Simulation summary

With HSE06, we obtain for the O 1s core level of trirutile Ta2VO6 a core-level binding energy referenced to the VBM of 529.59 eV.
Calculations on the Ca 2p3/2 core level of scheelite-type calcium molybdate with HSE06 yield a core-level binding energy referenced to the VBM of 342.81 eV.
With HSE06, we obtain for the Ru 3d5/2 core level of marcasite-type ruthenium diarsenide (space group Pnnm, #58) a core-level binding energy referenced to the VBM of 277.85 eV.
With HSE06, we obtain for the O 1s core level of Ba4P2O (space group Cmce, #64) a core-level binding energy referenced to the VBM of 527.45 eV.
Calculations on the O 1s core level of SrAl12O19 (space group P63/mmc) (reference: IrO2, in space group 136) with r²SCAN yield a core-level binding energy referenced to the VBM of 529.30 eV, a BE shift of -0.70 eV, an initial-state CLS of -3.42 eV and a screening correction to the initial-state core-level shift of 2.72 eV.
Calculations on the V 2p core level of β-vanadium(V) oxide (reference: vanadium, in space group 229) with r²SCAN yield a core-level binding energy referenced to the VBM of 514.45 eV, a BE shift of 2.35 eV, an initial-state CLS of 0.81 eV and a screening correction to the initial-state core-level shift of 1.55 eV.
Calculations on the As 3d core level of AgSnO(AsO4) (space group C2/c, #15) (reference: arsenic, in space group 166) with r²SCAN yield a core-level binding energy referenced to the VBM of 43.41 eV, a BE shift of 1.71 eV, an initial-state CLS of 0.39 eV and a screening correction to the initial-state core-level shift of 1.32 eV.
Calculations on the Ag 3d core level of Ag3Sn2Si3P6 (space group I-43m) (reference: silver, in space group 225) with r²SCAN yield a core-level binding energy referenced to the VBM of 368.87 eV, a BE shift of 0.57 eV, an initial-state CLS of 0.35 eV and a screening correction to the initial-state core-level shift of 0.23 eV.